DFT results

[r2SCAN meta-GGA] Al24GeSi5O48 [P2/m]: net moment per formula unit = 0.00 μB
[SOGGA11] MnPtCoSn [F-43m]: net moment = 5.44 μB/formula unit
[HSE06+D3] ZnIn2TeS3 [P2/m]: total spin moment = 0.00 μB per formula unit
[r2SCAN meta-GGA] Sr3MnRuO7 [I4mm] (remark: the magnetic order is undecided): magnetic moment = 0.00 μB per formula unit
[r2SCAN meta-GGA] Fe5Ga2Al [I4/mmm]: total magnetic moment = 12.20 μB per formula unit
[r2SCAN+rVV10] pseudobrookite-type Ga2TiO5: magnetic moment = 0.00 μB/formula unit
[r2SCAN meta-GGA] Ag3Hg [P2/m]: net magnetic moment per f.u. = 0.00 Bohr magnetons
[r2SCAN meta-GGA] Ti5SiAs2 [Cmcm]: total spin moment = 0.00 μB/formula unit
[r2SCAN meta-GGA] Ga2Se5 [C2/c]: magnetic moment = 0.00 μB/formula unit
[r2SCAN+rVV10] MnOBr [P21/m]: magnetic moment = 0.00 μB per formula unit
[DFT (PBE)] Lu2Sc3O7 [C2/m]: total spin moment = 0.00 μB/formula unit
[N12] Fe8Ir [I4/mmm]: magnetic moment per formula unit = 20.28 μB
[r2SCAN meta-GGA] Sc3Cu4Ge4 [Immm]: magnetic moment = 0.00 μB/formula unit
[r2SCAN meta-GGA] Ca2FeO4 [Cmce] (remark: the magnetic order is undecided): magnetic moment = 3.70 μB/formula unit
[DFT (PBEsol)] Ca2ZrMnO6 [Fm-3m] (remark: not the ground state): magnetic moment per formula unit = 3.0 μB
[r2SCAN+U] NaLi23Mn4Cl32 [C2/m] (remark: the magnetic order is undecided): magnetic moment per formula unit = 0.00 μB